First-principles data

Q: What does r²SCAN give for K(O2)4 (#1)?
A: The zz component of the K electric-field-gradient tensor in its principal axis system is 0.86 ×10²¹ V/m², the asymmetry parameter η of the K EFG tensor is 0.87, the modulus of the potassium nuclear quadrupole coupling e²Qq/h is 1.25 MHz and the highest ν_NQR(K) is 0.698 MHz.

Q: What does r²SCAN give for CaGa2SiO6 (#15)?
A: The zz component of the Ca electric-field-gradient tensor in its principal axis system is -3.92 ×10²¹ V/m², the asymmetry parameter η of the Ca EFG tensor is 0.83, the modulus of the calcium nuclear quadrupole coupling e²Qq/h is 3.86 MHz, the highest ν_NQR(Ca) is 0.767 MHz, the zz component of the Ga electric-field-gradient tensor in its principal axis system is -9.32 ×10²¹ V/m² and the asymmetry parameter η of the Ga EFG tensor is 0.71.

Q: What does r²SCAN give for AmIrIn (#189)?
A: The zz component of the In electric-field-gradient tensor in its principal axis system is 3.30 ×10²¹ V/m², the asymmetry parameter η of the In EFG tensor is 0.39, the modulus of the indium nuclear quadrupole coupling e²Qq/h is 61.5 MHz and the highest ν_NQR(In) is 10.1 MHz.

Q: What does r²SCAN give for SrRu2IrGa4 (R-3m)?
A: The zz component of the Sr electric-field-gradient tensor in its principal axis system is -1.74 ×10²¹ V/m², the asymmetry parameter η of the Sr EFG tensor is 0.00, the modulus of the strontium nuclear quadrupole coupling e²Qq/h is 12.9 MHz, the highest ν_NQR(Sr) is 2.14 MHz, the zz component of the Ru electric-field-gradient tensor in its principal axis system is 1.05 ×10²¹ V/m² and the asymmetry parameter η of the Ru EFG tensor is 0.00.

Task: estimate the r²SCAN+rVV10 result for CsKCl2 (#166).
Answer: zz component of the Cs electric-field-gradient tensor in its principal axis system -6.00 ×10²¹ V/m², asymmetry parameter η of the Cs EFG tensor 0.00, modulus of the cesium nuclear quadrupole coupling e²Qq/h 0.497 MHz, highest ν_NQR(Cs) 0.107 MHz, zz component of the K electric-field-gradient tensor in its principal axis system 0.73 ×10²¹ V/m² and asymmetry parameter η of the K EFG tensor 0.00

Q: What does r²SCAN give for RbLiBiF6 (#163)?
A: The zz component of the Rb electric-field-gradient tensor in its principal axis system is -3.34 ×10²¹ V/m², the asymmetry parameter η of the Rb EFG tensor is 0.00, the modulus of the rubidium nuclear quadrupole coupling e²Qq/h is 10.8 MHz, the highest ν_NQR(Rb) is 5.39 MHz, the zz component of the Li electric-field-gradient tensor in its principal axis system is -0.044 ×10²¹ V/m² and the asymmetry parameter η of the Li EFG tensor is 0.00.

Task: estimate the r²SCAN result for Zr2CBi (#166).
Answer: zz component of the Zr electric-field-gradient tensor in its principal axis system 3.42 ×10²¹ V/m², asymmetry parameter η of the Zr EFG tensor 0.00, modulus of the zirconium nuclear quadrupole coupling e²Qq/h 14.5 MHz, highest ν_NQR(Zr) 4.36 MHz, zz component of the C electric-field-gradient tensor in its principal axis system 0.17 ×10²¹ V/m² and asymmetry parameter η of the C EFG tensor 0.00

Task: estimate the r²SCAN result for HfNb3Fe8 (#156).
Answer: zz component of the Hf electric-field-gradient tensor in its principal axis system 2.36 ×10²¹ V/m², asymmetry parameter η of the Hf EFG tensor 0.00, modulus of the hafnium nuclear quadrupole coupling e²Qq/h 192 MHz and highest ν_NQR(Hf) 41.2 MHz